Calculated properties

| Crystal | Symmetry | Method | Result |
|---|---|---|---|
| K2O7S2 | P1, no. 1 | DFT (r2SCAN) | conventional cell volume 178.5 Å³; number of atoms in the cell 11 |
| CaF7NiY | P21, no. 4 | r2SCAN+U | unit cell volume 1011 Å³; number of formula units Z 8 |
| CrF6Ni | R-3, no. 148 | GAM | unit cell volume (hexagonal axes, Z = 3) 291.6 Å³; volume per atom 12.15 Å³ |
| Br2IrY2 | P63/mmc, no. 194 | vdW-DF3-opt2 | conventional cell volume 270.3 Å³; number of formula units Z 2 |
| Cl2CsLi | P4/nmm, no. 129 | MACE-MPA-0+D3(BJ) (machine-learned potential) | unit cell volume 225.1 Å³; number of formula units Z 2; volume per atom 28.14 Å³ |
| In2NbO8V | Amm2, no. 38 | hybrid DFT (HSE06) | unit cell volume (Z = 2) 342.2 Å³ |
| orthorhombic IrV | - | PET-OMat-S (machine-learned potential) | unit cell volume (Z = 4) 110.7 Å³ |
| tetragonal BaTiO3 | P4mm | r2SCAN+D3(BJ) | unit cell volume 64.02 Å³; number of formula units Z 1; volume per atom 12.80 Å³ |
| AuNi4Sn | C2/m, no. 12 | DFT (r2SCAN) | volume of the unit cell (12 atoms) 157.1 Å³ |
| B4TaW2 | Immm, no. 71 | DFT (r2SCAN) | unit cell volume 137.6 Å³; number of formula units Z 2 |
| Co2FeMn | Fm-3m, no. 225 | DFT (r2SCAN) | cell volume V (16 atoms) 184.0 Å³; volume per atom 11.50 Å³ |
| Co2La6Pd | P-31m, no. 162 | DFT (r2SCAN) | unit cell volume 297.7 Å³; number of formula units Z 1 |